Computed values

With DFT-r2SCAN, we obtain for hexagonal Co6YSi4 [P-6m2, hexagonal] a DOS at the Fermi level of 0.47 per eV per atom.